Calculated properties

* monoclinic V6O13 (space group #12): r2SCAN+U current spin polarisation P 100 %